Calculated properties

Formula  Space group  Functional  Volume of the conventional unit cell (hexagonal axes) [Å³]  Number of atoms in the cell
Zr3O  R32  SevenNet-0 (machine-learned potential)  877.7  48